First-principles data

BiCuPtS3 (P212121), (010) surface, ending in BiCuPtS3 over BiCuPtS3, from the bulk band edges by HSE06 -> conduction band minimum below the vacuum level 4.40 eV
CuTeSeCl (P21/c), sheet, 1 layer by rVV10 -> conduction band minimum below the vacuum level 4.52 eV
SnBeCu2Se4 (102) (I-4), Se termination above Cu2BeSnSe, from the bulk band edges by HSE06 -> conduction band minimum below the vacuum level 4.66 eV
cubic perovskite potassium trifluoromanganate (110), a half layer of F termination above KMnF, from the bulk band edges by HSE06 -> conduction band minimum below the vacuum level 1.64 eV
ZrS2Br2, Cl on the Br site in a sheet, x_Cl = 3.57% by r²SCAN (remark: doubtful: the result may have an error that comes from the set-up or the analysis) -> conduction band minimum below the vacuum level 4.56 eV
GaMo4Te4Se4 (F-43m), (311) surface, ending in TeSe over Ga, from the bulk band edges by HSE06 -> conduction band minimum below the vacuum level 4.66 eV
Sb2F7 (010) (P2_1/m), F termination above Sb, from the bulk band edges by HSE06 -> conduction band minimum below the vacuum level 3.29 eV
In5Y3S12 (001) (P2_1/m), S termination above InS, from the bulk band edges by r²SCAN -> conduction band minimum below the vacuum level 4.76 eV
CuBSeS (I212121), (011) surface, ending in S over B, from the bulk band edges by r²SCAN -> conduction band minimum below the vacuum level 3.68 eV
In2CuAgS4 (101) (I-4), Ag termination above S, from the bulk band edges by r²SCAN -> conduction band minimum below the vacuum level 4.90 eV
Ca3Al2N4 (P21/c), (100) surface, ending in Ca over N, from the bulk band edges by r²SCAN -> conduction band minimum below the vacuum level 0.94 eV
V2TbK2RbO8 (01-12) (P-3m1), O termination above KO, from the bulk band edges by HSE06 (remark: 4f levels left out) -> conduction band minimum below the vacuum level 2.49 eV
CrN (Immm), (011) surface, ending in half a plane of N over Cr, from the bulk band edges by r²SCAN -> conduction band minimum below the vacuum level 5.71 eV
Ag3N5O6 (100) (Cmc2_1), O termination above NO, from the bulk band edges by r²SCAN -> conduction band minimum below the vacuum level 4.94 eV
FeCd4OSe4 (100) (I-4), 4.5 Å thick film by HSE06 -> conduction band minimum below the vacuum level 4.96 eV
BiHP4O12 (010) (P-1), H (out of HO) termination above O, O, P, O (out of HO) and PO, from the bulk band edges by HSE06 -> conduction band minimum below the vacuum level 2.38 eV